Compound & Space group & Case & Functional & Result \\
\hline
Sr4InP & No. 123 & - & r2SCAN & computed band-gap energy 0.00 eV \\
La2CuS4 & No. 14 & n-type carriers & HSE06 + SOC & S at carrier concentration 1e+18 cm⁻³ and T = 300 K -667 μV/K; S at carrier concentration 1e+19 cm⁻³ and T = 300 K -469 μV/K; S at carrier concentration 1e+20 cm⁻³ and T = 300 K -274 μV/K; S at carrier concentration 1e+21 cm⁻³ and T = 300 K -89 μV/K \\
cubic CdSe(110) deposited on AlSb(110) & - & - & r2SCAN+rVV10 with HSE06 band edges & barrier height for holes going from CdSe to AlSb -1.11 eV; barrier height for electrons going from AlSb to CdSe -1.28 eV \\
Ru2CO & No. 141 & - & r2SCAN & formation energy from the elements 0.25 eV per atom \\
SnSi4C & No. 44 & - & r2SCAN & near-Fermi-level density of states (DOS, window half-width ≈ 0.2 eV) 0.113 states/eV per atom \\
CrMn2Co & No. 123 & - & r2SCAN & magnetization 1.16 T; spin polarization ratio at the Fermi level 87 % \\
β-Sr2SiO4 & P21/c & - & derived from HSE06 and from an estimate of the branch point (r2SCAN) & shifted branch point energy E_BP above the conduction band edge -2.826 eV \\
Hf2TiSe6 & No. 12 & - & LDA & near-Fermi-level density of states (DOS, window half-width ≈ 0.4 eV) 0.243 states/eV per atom \\